First-principles data

crystal & symmetry & case & functional & remark & result \\
\hline
Sc2GaAl & Amm2 & - & r2SCAN & the magnetic order is undecided & maximum local moment m_max 0.19 Bohr magnetons; μ0M 0.00 T; abs((N_↑ − N_↓)/(N_↑ + N_↓)) at EF 0.00 %; magnetic energy difference ΔE = E_other − EFM (lowest-energy other order) -1 meV per magnetic atom \\
MgCd2Te3 & Cc & temperature: 300 & Boltzmann equation in PET-MAD, on a structure that the potential relaxed and DFT didn't & - & relative contribution of four-phonon processes to the scattering of heat-carrying modes at 300 K, from the Boltzmann transport equation with a machine-learned potential 23.7 %; Λ50 at 300 K (phonon BTE, MLIP) 165.2 nm; a-axis lattice thermal conductivity at 300 K (BTE, machine-learned potential) 3.87 W/m-K; lattice thermal conductivity along the b axis at 300 K from the Boltzmann transport equation with a machine-learning potential 3.30 W/m-K; MLIP-based BTE lattice thermal conductivity along c at 300 K 4.40 W/m-K \\